* D03 Cu3Al, under an applied pressure of 15 GPa: r²SCAN D(E) averaged from about 0.2 eV below to about 0.2 eV above EF 0.245 states/eV per atom, mean carrier speed at the Fermi energy 12.36 10⁵ m/s, direction-averaged Drude plasma frequency 9.563 eV, orientation-averaged ρλ product 6.804 10⁻¹⁶ Ω m²
* tetragonal TaGa3 (#139), under biaxial strain of +2.4% in the (001) plane: GGA-PBE D(E) averaged from about 0.2 eV below to about 0.2 eV above EF 0.231 states/eV per atom, mean carrier speed at the Fermi energy 3.643 10⁵ m/s, strain energy 16.11 meV/atom, mean in-plane normal stress in the tension-positive convention 5.911 GPa
* 1T-LiTiS2 (#164), (11-20) plane strained biaxially by +1.6%, remaining dimensions unchanged: r²SCAN D(E) averaged from about 0.2 eV below to about 0.2 eV above EF 0.560 states/eV per atom, mean carrier speed at the Fermi energy 3.431 10⁵ m/s, direction-averaged Drude plasma frequency 3.616 eV, orientation-averaged ρλ product 15.17 10⁻¹⁶ Ω m², strain energy 4.199 meV/atom, mean in-plane normal stress in the tension-positive convention 2.512 GPa
* orthorhombic InNbO2S2 (#65): AM05 D(E) averaged from about 0.2 eV below to about 0.2 eV above EF 0.261 states/eV per atom
* L12 HfRh3, under biaxial strain of -2.4% in the (001) plane: GGA-PBE D(E) averaged from about 0.2 eV below to about 0.2 eV above EF 0.858 states/eV per atom, mean carrier speed at the Fermi energy 4.449 10⁵ m/s
* orthorhombic TiTaGe2 (#38): r²SCAN D(E) averaged from about 0.2 eV below to about 0.2 eV above EF 0.420 states/eV per atom, mean carrier speed at the Fermi energy 6.476 10⁵ m/s
* hexagonal BN (#187): DFT-LDA D(E) averaged from about 0.2 eV below to about 0.2 eV above EF 0.209 states/eV per atom, mean carrier speed at the Fermi energy 8.773 10⁵ m/s, energy per atom referenced to the P63/mmc structure 2484 meV/atom
* PtGeO2 (R-3m): TPSS D(E) averaged from about 0.2 eV below to about 0.2 eV above EF 0.458 states/eV per atom, mean carrier speed at the Fermi energy 3.985 10⁵ m/s
* cubic CaNiCl3 (#221): WC D(E) averaged from about 0.2 eV below to about 0.2 eV above EF 0.284 states/eV per atom
* B2 RuAl (#221), uniaxially strained by +1.6% along [110]: DFT-LDA D(E) averaged from about 0.2 eV below to about 0.2 eV above EF 0.761 states/eV per atom, mean carrier speed at the Fermi energy 5.732 10⁵ m/s, direction-averaged Drude plasma frequency 7.935 eV, orientation-averaged ρλ product 5.497 10⁻¹⁶ Ω m², strain energy 3.265 meV/atom, uniaxial stress (tension positive) 4.862 GPa
* MnP, (001) thin film, approx. thickness 9 Å, As instead of the outermost P: DFT-LDA (remark: doubtful: the cells may be in different spin or electronic states, so their differences needn't come from the stated change) D(E) averaged from about 0.2 eV below to about 0.2 eV above EF 0.795 states/eV per atom, spin polarization P close to the Fermi level -17.52 %, maximum local spin moment 1.713 μB
* NiAs (P63/mmc), on the lattice of NiSb: GGA-PBEsol D(E) averaged from about 0.2 eV below to about 0.2 eV above EF 0.744 states/eV per atom, mean carrier speed at the Fermi energy 4.779 10⁵ m/s, maximum local spin moment 0.000 μB, direction-averaged Drude plasma frequency 6.006 eV, basal-plane Drude plasma energy ħω_p 6.199 eV, c-axis Drude plasma frequency 5.601 eV
* AuAg2In (P-3m1): GGA-PBE D(E) averaged from about 0.2 eV below to about 0.2 eV above EF 0.306 states/eV per atom, mean carrier speed at the Fermi energy 10.51 10⁵ m/s
* InPN2, nanosheet, two monolayers stacked with a 180° twist, nitrogen above nitrogen: DFT-LDA D(E) averaged from about 0.2 eV below to about 0.2 eV above EF 0.227 states/eV per atom, interlayer binding energy of the bilayer 0.165 J m⁻²
* B2 ScAg (Pm-3m): DFT-LDA D(E) averaged from about 0.2 eV below to about 0.2 eV above EF 0.826 states/eV per atom, mean carrier speed at the Fermi energy 4.454 10⁵ m/s, direction-averaged Drude plasma frequency 5.036 eV, orientation-averaged ρλ product 10.20 10⁻¹⁶ Ω m²
* RhO2 (P42/mnm): r²SCAN D(E) averaged from about 0.2 eV below to about 0.2 eV above EF 0.592 states/eV per atom